{"compound": "Si (110) covered by Lu3Si5, with segregated Au", "method": "r2SCAN with HSE06 band edges", "remark": "this method failed its lab check", "Schottky barrier Φn [eV]": 0.44, "Schottky barrier Φp [eV]": 0.68}
{"compound": "Ba4PdAg3", "space_group": "Pmm2", "method": "r²SCAN", "elastic constant C44 [GPa]": 15.1, "elastic constant C55 [GPa]": 12.2, "elastic constant C66 [GPa]": 14.1}
{"compound": "Rb2K3NpO6", "space_group": "C2/m", "method": "r2SCAN shifted to the HSE06 gap + SOC", "long-wavelength limit of the optical refractive index n∞": 1.78, "ε_inf": 3.15, "refractive index at a wavelength of 589 nm": 1.82, "zero-frequency electronic birefringence Δn(0)": 0.013, "optical birefringence at 589 nm": 0.017, "Abbe no.": 22}
{"compound": "slawsonite (SrAl2Si2O8)", "method": "r²SCAN", "Vzz at the Sr nucleus [×10²¹ V/m²]": 4.50, "η of the EFG at Sr": 0.73, "Sr quadrupolar coupling constant CQ (absolute value) [MHz]": 33.2, "highest zero-field quadrupole resonance frequency of the Sr nuclei [MHz]": 5.28}
{"compound": "TlSrScBr6", "space_group": "P-31c", "method": "r2SCAN+rVV10", "density of states effective mass for electrons [m₀]": 4.6, "conduction band effective density of states Nc at 300 K [cm⁻³]": 2.4e+20, "splitting between the lowest and second-lowest conduction bands [eV]": 0.02, "effective mass (holes) [m₀]": 0.74, "valence-band density-of-states effective mass [m₀]": 0.71, "effective density of states at the valence band edge at 300 K [cm⁻³]": 1.5e+19}
{"compound": "Ba6Ti2Nb10Si8O51", "space_group": "P1", "method": "r2SCAN shifted to the HSE06 gap", "photon energy at which the direct absorption coefficient reaches 1 μm⁻¹ [eV]": 4.60, "calculated onset energy in excess of the band gap Eg [eV]": 0.28, "photon energy at which the direct absorption coefficient reaches 10 μm⁻¹ [eV]": 5.12, "absorption coefficient at 589 nm from direct transitions [per μm]": 0.00, "limiting efficiency of a 0.5-micrometre-thick solar cell based on the direct absorption spectrum [%]": 0.0}
{"compound": "Sc4RhPd2Ga", "space_group": "R-3m", "method": "r²SCAN", "elastic constant C11 [GPa]": 174, "elastic constant C12 [GPa]": 92.2, "elastic constant C13 [GPa]": 82.8, "elastic constant C33 [GPa]": 185, "elastic constant C44 [GPa]": 37.8, "elastic constant C14 [GPa]": -9.1}
{"compound": "Bi2Ge3O9", "space_group": "P63/m", "system": "substitutional tin impurity at the bismuth site", "method": "r2SCAN with HSE06 band edges", "(1+/0) level relative to the valence band maximum [eV]": 1.89, "(1+/0) level's depth below the conduction band minimum [eV]": 2.64, "(0/1-) level relative to the valence band maximum [eV]": 2.24, "(0/1-) level's depth below the conduction band minimum [eV]": 2.29}
{"compound": "Mn2TiGa", "space_group": "Fm-3m", "method": "r²SCAN", "perceptual lightness L*": 76, "a* coordinate in CIELAB color space": 2, "b* (CIELAB color)": 7, "C*ab": 7}
{"compound": "Mn2GaC MAX phase", "space_group": "P63/mmc", "method": "PBEsol+DMFT", "calculated band gap [eV]": 0.00}
{"compound": "MoRu7", "space_group": "P-6m2", "method": "r²SCAN", "r2SCAN pairing gap variation over the Fermi surface, with spin-orbit correction if any [%]": 45, "clean-limit λL (r2SCAN, SOC-corrected where applicable) [nm]": 40, "clean-limit coherence length (r2SCAN, with any SOC correction) [nm]": 170, "λ⟨ω²⟩ (r2SCAN, with any SOC correction) [meV²]": 309, "logarithmic average phonon frequency ω_log in r2SCAN, including any spin-orbit correction [meV]": 23.0, "depairing current density Jd of the defect-free crystal [MA/cm²]": 38}
{"compound": "AcBr2I", "space_group": "Cmcm", "system": "+2% uniaxial strain along [010]", "method": "GGA-PBEsol", "average volume per atom [Å^3/atom]": 33.3}